{"formula": "InSnSbSe", "sg": "R3m", "case": "holes", "xc": "HSE06 + SOC", "thermoelectric power (TEP) at 900 K with doping of 1e+18 per cubic centimetre [μV/K]": 21, "thermoelectric power (TEP) at 900 K with doping of 1e+19 per cubic centimetre [μV/K]": 26, "thermoelectric power (TEP) at 900 K with doping of 1e+20 per cubic centimetre [μV/K]": 65, "thermoelectric power (TEP) at 900 K with doping of 1e+21 per cubic centimetre [μV/K]": 64}